Computed values

Ti5Pd6Al (Immm) was studied in DFT (r2SCAN), where its magnetisation equals 0.27 T and its spin polarisation at Fermi level equals 34 %. SrPbTi₂SnO₈ (Cm) was studied in MACE-MPA-0 (machine-learned potential), where its lowest optical phonon at the zone centre (negative if imaginary) equals 20.98 cm⁻¹. The (001) surface of Ho3Pt (Pnma) (ending in Pt over Ho) was studied in DFT (r2SCAN), where its tensile surface stress averaged over directions equals -0.1 N/m. HfRhPdAu (Pmmm) was studied in DFT (r2SCAN), where its reflectance (450 nm) equals 64 %, its reflectance (550 nm) equals 61 %, its reflectance (633 nm) equals 58 % and its reflectance (650 nm) equals 57 %.